CrF6Si in P-1
functional: r2SCAN+U
magnetisation: 0.50 T